Computed values

crystal & space group & case & method & remark & result & lab value \\
\hline
In4GaAs4Sb & Cm & - & PBEsol & - & atomic volume 28.2 Å3/atom & - \\
Rb3In(OH)6 & No. 167 & - & r²SCAN + spin-orbit coupling & - & hole-band spin splitting 0.00 meV; k-linear spin-splitting coefficient of the valence band 0.00 eV Å; spin splitting of the conduction band 0.00 meV; coefficient α of the linear-in-k spin splitting in the conduction band 0.00 eV Å & - \\
SnO(0 1 0) surface & No. 29 & top layer Sn, then O, from the bulk band edges & r²SCAN+rVV10 & - & surface EA 3.14 eV & SnO (P4/nmm): surface electron affinity = 3.8 eV (printed film about 4 nm thick, UPS) \\
FeVSbO6 & No. 102 & - & r²SCAN+U & - & calculated Eg (direct) 1.66 eV; calculated SOC-corrected band gap 1.66 eV & - \\
Pd4PtAu4 & No. 139 & - & r2SCAN & - & Pd 4d partial density of states at the Fermi level per eV per Pd atom 0.65; Pt 5d partial density of states at the Fermi level per eV per Pt atom 1.00; Au 5d partial density of states at the Fermi level per eV per Au atom 0.11 & - \\
PTeS2 & P1 & - & rVV10 & - & harmonic mean of the directional hole effective masses 0.996 mₑ & - \\
PtPdTeSe3(0 1 0) surface & No. 7 & 6.0 Å film & MGGAC & - & D(E) averaged from about 0.2 eV below to about 0.2 eV above EF 0.376 states/eV per atom & - \\
Na3BiO3 & No. 217 & electrons in the conduction band & HSE06 + spin-orbit coupling & The electrons are so heavy that they may hop rather than move in bands, which the calculation assumes & Seebeck coefficient at 600 K and a carrier concentration of 1e+18 cm⁻³ -744 uV/K; Seebeck coefficient at 600 K and a carrier concentration of 1e+19 cm⁻³ -546 uV/K; Seebeck coefficient at 600 K and a carrier concentration of 1e+20 cm⁻³ -347 uV/K; Seebeck coefficient at 600 K and a carrier concentration of 1e+21 cm⁻³ -138 uV/K & - \\
CuNbMo14 & Cmmm & - & r2SCAN & - & unit-cell parameter a 6.309 Å; b-axis lattice constant 8.914 Å; unit-cell parameter c 8.892 Å; ρ_calc 9.961 g/cm³; mean nearest-neighbor separation 2.704 Å; minimum distance from Mo to its nearest neighbors 2.693 Å & - \\
Li3Ho2YTe6 & C2/m & - & r²SCAN+rVV10 shifted to the HSE06 gap & - & RI (λ = 589 nm, ⊥ ab plane) 2.95; real part of the refractive index for E ∥ b at 589 nm 3.20; refractive index at 589 nm for light polarized along a 3.20 & - \\
YSc3(BO3)4 & No. 2 & - & r2SCAN & without LO-TO splitting & highest phonon wavenumber at q = 0 (without LO–TO splitting) 1344 cm⁻¹ & - \\
Sc3As2Se & No. 164 & +1.5% uniaxial strain along [11-20] & r2SCAN & - & unit-cell parameter a 3.881 Å; unit-cell parameter c 9.466 Å; ρ_calc 4.848 g/cm³; mean nearest-neighbor separation 2.706 Å; minimum distance from Sc to its nearest neighbors 2.674 Å; maximum distance from Sc to its first-shell neighbors 2.827 Å & - \\
Ni2Au & No. 227 & - & r2SCAN & - & magnetic moment 0.35 μB per atom & - \\
HfAl4C4 & No. 164 & - & PBEsol + spin-orbit coupling & - & unscreened plasma frequency 2.1 eV; Fermi-surface rms of the electron group velocity 0.35 ×10⁶ m/s; logarithmic average phonon frequency ω_log 37 meV; α²F(ω)/ω-weighted RMS phonon energy 55 meV; λ⟨(ħω)²⟩ 670 meV²; median phonon energy weighted by α²F(ω)/ω 45 meV & - \\
LaY2Ir7Cu2 & No. 12 & substitutional Lu impurity at the Y site, 1 in 6 & r²SCAN+SOC & doubtful: it includes the strain energy of another functional's geometry & substitution energy E_sub -0.04 eV & - \\
Ca5YPd6 & Cmmm & - & r2SCAN & - & colour parameter L* 85; colour parameter a* -1; color parameter b* 19; CIELAB chroma C* 19 & - \\
SrGeF6 & No. 225 & - & HSE06 & - & polycrystalline Poisson's ratio ν (Hill average) 0.326 & - \\
Ag8TeSe2 & No. 8 & - & r2SCAN & - & plasma frequency ωp 0.87 eV; √⟨v_F²⟩ 2.64 ×10⁵ m/s; figure of merit ρ0λ 187 ×10⁻¹⁶ Ω m²; smallest intraband plasma frequency 0.78 eV; maximum plasma frequency 0.96 eV; ρλ along the most favorable axis 159 ×10⁻¹⁶ Ω m² & - \\
C16 Zr2Ni & - & neutral missing Zr atom, Zr-rich & r2SCAN & ends as Ni on Zr's site beside a vacancy of Ni & defect formation energy without geometry optimisation 3.28 eV; change in total magnetization 0.0 Bohr magnetons & - \\
Er2Al & Pnma & (100) surface & r2SCAN & - & surface energy per unit area 1.29 J m⁻² & - \\
Ca2InSn3 & No. 65 & - & r2SCAN & - & colour parameter L* 88; colour parameter a* -2; color parameter b* 3; CIELAB chroma C* 4 & - \\
Ti2PtAg & P4/mmm & - & PBEsol & - & direction-averaged resistivity scaling figure of merit (ρ0λ) 6.627 10⁻¹⁶ Ω m²; product of resistivity and electron mean free path in the ab plane 6.557 10⁻¹⁶ Ω m²; ρ × λ parallel to the c axis 6.773 10⁻¹⁶ Ω m²; polycrystalline Poisson's ratio ν (Hill average) 0.342; polycrystalline longitudinal sound velocity 4.835 km/s; S-wave velocity of the polycrystalline material 2.369 km/s & - \\
PdAu4In2 & No. 65 & - & r2SCAN & - & reflectivity at 450 nm 60 %; reflectivity at 550 nm 60 %; reflectivity at 633 nm 64 %; reflectivity at 650 nm 66 % & - \\
Na2GeSiS4 & No. 31 & - & r2SCAN & - & effective mass of electrons 0.59 mₑ & - \\